DFT results

| compound | space group | system | theory | remark | result |
|---|---|---|---|---|---|
| Ba2Rh2Zn | R-3m | - | HSE06 hybrid DFT | - | lowest Γ-point phonon frequency excluding acoustic modes (imaginary reported as negative) 25.57 cm^-1 |
| BiLiNaRb | R3m, rhombohedral | - | r²SCAN+rVV10 | - | electric field gradient V_zz at Rb -4.06 ×10²¹ V/m²; rubidium electric field gradient (EFG) asymmetry parameter 0.00; Rb NQCC (absolute value) 13.1 MHz; maximum rubidium nuclear quadrupole resonance (NQR) frequency 6.55 MHz; electric field gradient V_zz at Na 1.90 ×10²¹ V/m²; sodium electric field gradient (EFG) asymmetry parameter 0.00 |
| Al4Ca2Sr | Immm, orthorhombic | - | r2SCAN meta-GGA | - | real part of the relative permittivity at 633 nm -9.1; dielectric loss factor ε″ at 633 nm wavelength 19 |
| L12 Fe3Ge | - | [111] axis strained uniaxially by -3% | HSE06 hybrid DFT | without LO-TO splitting | highest-frequency Γ mode without LO–TO splitting 306 cm^-1 |